LuCoH3 (Cmcm) by r2SCAN with spin–orbit coupling -> orbital moments (spins along c, Co) 0.048 μB, orbital moments (spins along [3 −4 0], Co) 0.059 μB
In2CrWO8 (Cmmm) by r2SCAN with spin–orbit coupling -> orbital moments (spins along [1 0.01 0], Cr) -0.052 μB, orbital moments (spins along c, Cr) -0.024 μB
Cr2CoNi (Pmmm) by r2SCAN with spin–orbit coupling -> orbital moments (spins along a, Co) 0.065 μB, orbital moments (spins along a, Ni) -0.005 μB, orbital moments (spins along b, Co) 0.055 μB, orbital moments (spins along b, Ni) 0.004 μB
CoIn (P6/mmm) by r2SCAN with spin–orbit coupling -> orbital moments (spins along c, Co) 0.083 μB, orbital moments (spins along a, Co) 0.083 μB
MgZr2Co2 (P4/mbm) by r2SCAN with spin–orbit coupling -> orbital moments (spins along c, Zr) 0.002 μB, orbital moments (spins along c, Co) 0.056 μB, orbital moments (spins along a, Zr) -0.001 μB, orbital moments (spins along a, Co) 0.050 μB
CoNi2Rh (Pmm2) by r2SCAN with spin–orbit coupling -> orbital moments (spins along c, Co) 0.082 μB, orbital moments (spins along b, Co) 0.082 μB
MnVF4 (Cmmm) by r2SCAN with spin–orbit coupling -> orbital moments (spins along c, V) -0.026 μB, orbital moments (spins along a, V) -0.028 μB
MnTi4Se8 (F-43m) by r2SCAN with spin–orbit coupling -> orbital moments (spins along a, Ti) -0.009 μB, orbital moments (spins along b, Ti) -0.011 μB
VGaAsO (P4/nmm) by r2SCAN with spin–orbit coupling -> orbital moments (spins along c, V) -0.014 μB
Zr5NbMn6 (Immm) by r2SCAN with spin–orbit coupling -> orbital moments (spins along b, Nb) -0.020 μB, orbital moments (spins along c, Nb) -0.023 μB
FeBrCl2 (Imma) by r2SCAN with spin–orbit coupling -> orbital moments (spins along [1 0 0.03], Cl) 0.003 μB
FeNi3Pt (P-1) by r2SCAN with spin–orbit coupling -> orbital moments (spins along [1 0.14 −0.30], Fe) 0.053 μB, orbital moments (spins along [1 0.14 −0.30], Pt) 0.086 μB, orbital moments (spins along [−0.13 1 0.23], Fe) 0.049 μB, orbital moments (spins along [−0.13 1 0.23], Pt) 0.089 μB
CrFe2Co (P4/mmm) by r2SCAN with spin–orbit coupling -> orbital moments (spins along c, Co) 0.054 μB, orbital moments (spins along a, Cr) -0.013 μB, orbital moments (spins along a, Co) 0.056 μB
Nb6FeGa2 (P-62m) by r2SCAN with spin–orbit coupling -> orbital moments (spins along a, Fe) 0.022 μB
Ti2Co3Ni (R-3m) by r2SCAN with spin–orbit coupling -> orbital moments (spins along c, Co) 0.057 μB, orbital moments (spins along c, Ni) 0.005 μB, orbital moments (spins along a, Co) 0.066 μB, orbital moments (spins along a, Ni) -0.004 μB
Ni5Rh2Cu (I4/mmm) by r2SCAN with spin–orbit coupling -> orbital moments (spins along c, Cu) 0.002 μB, orbital moments (spins along a, Cu) 0.002 μB
Fe2RhPt4Cu (P4mm) by r2SCAN with spin–orbit coupling -> orbital moments (spins along c, Cu) -0.005 μB
CoPt3 (Pmmm) by r2SCAN with spin–orbit coupling -> orbital moments (spins along b, Co) 0.081 μB
K3CrF6 (Fm-3m) by r2SCAN with spin–orbit coupling -> orbital moments (spins along a, Cr) -0.025 μB
Hf3ZrCo2 (Fmm2) by r2SCAN with spin–orbit coupling -> orbital moments (spins along a, Co) 0.051 μB
V2GeN (P63/mmc) by r2SCAN with spin–orbit coupling -> orbital moments (spins along c, V) -0.011 μB, orbital moments (spins along a, V) -0.010 μB
Hf3FeC (Cmcm) by r2SCAN with spin–orbit coupling -> orbital moments (spins along b, Fe) 0.043 μB, orbital moments (spins along c, Fe) 0.052 μB
TiCrB4 (Immm) by r2SCAN with spin–orbit coupling -> orbital moments (spins along c, Ti) -0.006 μB
Zr6Co23 (Fm-3m) by r2SCAN with spin–orbit coupling -> orbital moments (spins along a, Zr) -0.014 μB